Computed values

[r2SCAN+rVV10] ZnC4H2O4·2H2O (P2_1/c, #14): exfoliation energy per unit area without the van der Waals term = 28.2 meV Å⁻²